Calculations on monolayer Mo<sub>x</sub>W<sub>1−x</sub>S<sub>2</sub> (x = 0.25) stacked on monolayer In2Se3-oct with r2SCAN+rVV10 with HSE06 band edges (remark: this method failed a lab check: barrier for holes) yield a valence-band edge of In<sub>2</sub>Se<sub>3</sub>-oct above that of Mo<sub>0.25</sub>W<sub>0.75</sub>S<sub>2</sub> of -0.807 eV. Calculations on monolayer arsenene stacked on monolayer HfNI with r2SCAN+rVV10 with HSE06 band edges (remark: this method failed a lab check: barrier for holes) yield a valence-band edge of HfNI above that of arsenene of 0.388 eV. Calculations on monolayer HfSe<sub>3</sub> stacked on monolayer PtTe<sub>2</sub> with r2SCAN+rVV10 with HSE06 band edges (remark: unreliable, as it has next to no gap; this method failed a lab check: barrier for holes) yield a valence-band edge of PtTe<sub>2</sub> above that of HfSe<sub>3</sub> of 0.918 eV. Calculations on monolayer Mo<sub>x</sub>W<sub>1−x</sub>S<sub>2</sub> (x = 0.75) stacked on monolayer MoS<sub>2</sub> with r2SCAN+rVV10 with HSE06 band edges (remark: this method failed a lab check: barrier for holes) yield a valence-band edge of MoS<sub>2</sub> above that of Mo<sub>0.75</sub>W<sub>0.25</sub>S<sub>2</sub> of -0.0922 eV. Calculations on monolayer ZrSeS stacked on monolayer Mo<sub>x</sub>W<sub>1−x</sub>Se<sub>2</sub> (x = 0.25) with r2SCAN+rVV10 with HSE06 band edges (remark: this method failed a lab check: barrier for holes) yield a valence-band edge of Mo<sub>0.25</sub>W<sub>0.75</sub>Se<sub>2</sub> above that of ZrSeS of 0.851 eV. With r2SCAN+rVV10 with HSE06 band edges, we obtain for monolayer PtO<sub>2</sub> stacked on monolayer PbFI (remark: this method failed a lab check: barrier for holes) a valence-band edge of PbFI above that of PtO<sub>2</sub> of 1.29 eV. With r2SCAN+rVV10 with HSE06 band edges, we obtain for monolayer PbFI stacked on monolayer In2Se3-down (remark: this method failed a lab check: barrier for holes) a valence-band edge of In<sub>2</sub>Se<sub>3</sub>-down above that of PbFI of 1.452 eV. Calculations on BiOCl on antimonene with r2SCAN+rVV10 with HSE06 band edges (remark: this method failed a lab check: barrier for holes) yield a valence-band edge of antimonene above that of BiOCl of 3.26 eV. Calculations on monolayer GaS stacked on monolayer MoTeS with r2SCAN+rVV10 with HSE06 band edges (remark: this method failed a lab check: barrier for holes) yield a valence-band edge of MoTeS above that of GaS of 0.601 eV. With r2SCAN+rVV10 with HSE06 band edges, we obtain for monolayer PbFI stacked on monolayer GeH (remark: this method failed a lab check: barrier for holes) a valence-band edge of GeH above that of PbFI of 1.85 eV. Calculations on MoTe2 on MoSeTe with r2SCAN+rVV10 with HSE06 band edges (remark: this method failed a lab check: barrier for holes) yield a valence-band edge of MoSeTe above that of MoTe<sub>2</sub> of 0.052 eV. Calculations on GeI2 on HgI2 with r2SCAN+rVV10 with HSE06 band edges (remark: this method failed a lab check: barrier for holes) yield a valence-band edge of HgI<sub>2</sub> above that of GeI<sub>2</sub> of -0.199 eV. With r2SCAN+rVV10 with HSE06 band edges, we obtain for monolayer WSe<sub>2</sub> stacked on monolayer Mo<sub>x</sub>W<sub>1−x</sub>Se<sub>2</sub> (x = 0.25) (remark: this method failed a lab check: barrier for holes) a valence-band edge of Mo<sub>0.25</sub>W<sub>0.75</sub>Se<sub>2</sub> above that of WSe<sub>2</sub> of -0.090 eV. With r2SCAN+rVV10 with HSE06 band edges, we obtain for monolayer GaS stacked on monolayer Sb<sub>2</sub>Te<sub>3</sub> (remark: this method failed a lab check: barrier for holes) a valence-band edge of Sb<sub>2</sub>Te<sub>3</sub> above that of GaS of 1.620 eV. With r2SCAN+rVV10 with HSE06 band edges, we obtain for monolayer PtSSe stacked on monolayer HfNI (remark: this method failed a lab check: barrier for holes) a valence-band edge of HfNI above that of PtSSe of 0.719 eV. Calculations on monolayer Mo<sub>x</sub>W<sub>1−x</sub>S<sub>2</sub> (x = 0.5) stacked on monolayer WSe<sub>2</sub> with r2SCAN+rVV10 with HSE06 band edges (remark: this method failed a lab check: barrier for holes) yield a valence-band edge of WSe<sub>2</sub> above that of Mo<sub>0.5</sub>W<sub>0.5</sub>S<sub>2</sub> of 0.811 eV. With r2SCAN+rVV10 with HSE06 band edges, we obtain for monolayer MgAl<sub>2</sub>Se<sub>4</sub> stacked on monolayer WS<sub>2</sub> (remark: this method failed a lab check: barrier for holes) a valence-band edge of WS<sub>2</sub> above that of MgAl<sub>2</sub>Se<sub>4</sub> of -0.476 eV. Calculations on monolayer ZrNBr stacked on monolayer Bi<sub>2</sub>Te<sub>3</sub> with r2SCAN+rVV10 with HSE06 band edges (remark: this method failed a lab check: barrier for holes) yield a valence-band edge of Bi<sub>2</sub>Te<sub>3</sub> above that of ZrNBr of 1.394 eV. With r2SCAN+rVV10 with HSE06 band edges, we obtain for monolayer SnO stacked on monolayer In2Se3-tet (remark: this method failed a lab check: barrier for holes) a valence-band edge of In<sub>2</sub>Se<sub>3</sub>-tet above that of SnO of 0.642 eV. With r2SCAN+rVV10 with HSE06 band edges, we obtain for monolayer PtSe<sub>2</sub> stacked on monolayer HfNCl (remark: this method failed a lab check: barrier for holes) a valence-band edge of HfNCl above that of PtSe<sub>2</sub> of -1.63 eV.